Calculated properties

crystal; symmetry; theory; result
antifluorite lithium sulfide; Fm-3m; optB88-vdW; "cell volume 189.4 Å³; number of formula units Z 4; volume per atom 15.79 Å³"
Mg1 O2 Zn1; P3m1; GGA-PBEsol; cell volume (12 atoms) 142.0 Å³